First-principles data

At the DFT-r2SCAN level, Fe3Co (Cmmm) shows an interband ε2 at 0.5 eV of 23, an interband ε2 at 0.75 eV of 18, an interband ε2 at 1 eV of 22, an interband ε2 at 1.25 eV of 22, an interband ε2 at 1.5 eV of 21 and an interband ε2 at 2 eV of 20.
According to MS-PBEl, neutral V_{S} (site 1 of 5) in monoclinic ReMo₃S₅Se₃ (Cm) (supercell size: 24 atoms) (remark: doubtful: the cells may differ in a second way, such as a distortion that only some of them made, so their differences needn't come from the stated change) has an electronic density of states near the Fermi level (within about 0.4 eV) of 0.339 states/eV per atom.
According to DFT-r2SCAN, neutral V_{Cr} in orthorhombic dichromium carbide (Cr₂C) (Pnnm) (Cr-rich growth conditions) has an unrelaxed E_form of 2.48 eV and a net moment change of 2.9 μ_B.
At the DFT-r2SCAN level, orthorhombic Sc₂Pt₃Ge₂ (scandium platinum germanide) (Pbam) shows a maximum ρλ over the transport axes of 78.4 ×10⁻¹⁶ Ω m².
According to DFT-PBEsol, orthorhombic MnTl₂FCl₃ (Immm) (remark: not the ground state) has a magnetic moment of 0.71 Bohr magnetons per atom.
According to DFT-r2SCAN, NiAs-type TiSe (P63/mmc) (+1% biaxial strain in the (11-20) plane) has a lowest optical phonon frequency at Γ (imaginary shown as negative) of 165.9 1/cm.
According to DFT-r2SCAN, hexagonal La-Ni-Pt-Sn compound La₃Ni₂PtSn₃ (P-62m) has a ΔHf of -0.78 eV atom⁻¹.
At the r²SCAN+rVV10 level, orthorhombic C₁₈H₁₂ClCu₂N₄O₂ (Ama2) shows a bulk modulus B0 of 22 GPa.